Within PW91, InGaSb2 [P3m1] is found to have a conventional cell volume of 132.3 Å³ and a number of atoms in the cell of 4.
La2Ag2SiSn [#156] was studied in r2SCAN, where its conventional cell volume equals 151.9 Å³ and its number of atoms in the cell equals 6.